Simulation summary

La3Ag2Ga (P-3m1) by r²SCAN => formation enthalpy -0.39 eV per atom
Cd₀.₁₂₅Ge₀.₈₇₅Se (Pnma), random substitutional alloy by r2SCAN+rVV10 (remark: The cell didn't keep the structure that is given, since its atoms moved up to 1.0 Å from their sites, the atoms of one kind of site moved 0.71 Å together and it was strained by 10%, so its values are those of a distorted form) => formation enthalpy -0.24 eV per atom
tetragonal CaPdPtIn₂ (P4/nmm) by r²SCAN => formation enthalpy -0.73 eV per atom
rhombohedral HfTa₂Co₉ (R3̄m) by r²SCAN => formation enthalpy -0.08 eV per atom
tetragonal La₂MgNi₂ (P4/mbm) by r²SCAN => formation enthalpy -0.25 eV per atom
orthorhombic CaIrGa (Imma) by r²SCAN => formation enthalpy -0.63 eV per atom
orthorhombic CoNi₅Cu₁₀ (Cmmm) by PET-OMat-S (machine-learned potential) => formation enthalpy 0.05 eV per atom
monoclinic Bi₃O₄Cl (C2/c) by LAK => formation enthalpy -1.39 eV per atom
monoclinic Fe₂Ga₉ (P2₁/c) by r²SCAN => formation enthalpy 0.00 eV per atom
tetragonal GdAg₂ (I4/mmm) by revPBE => formation enthalpy -0.29 eV per atom
cubic CuSb₂S₄ (Fd3̄m) by r²SCAN => formation enthalpy -0.23 eV per atom
orthorhombic CuHgSeCl (Pbam) by r²SCAN => formation enthalpy -0.47 eV per atom
NaCoInF6 (P-31c) by r2SCAN+U => formation enthalpy -2.71 eV per atom
RhPt6In (C2/m) by r²SCAN => formation enthalpy -0.18 eV per atom
orthorhombic LaIrNi (Imma) by r²SCAN => formation enthalpy -0.57 eV per atom
hexagonal NiSn (P6/mmm) by r²SCAN => formation enthalpy -0.17 eV per atom [experiment: NiSn (phase not stated): formation enthalpy -62.7 kJ/mol (298 K)]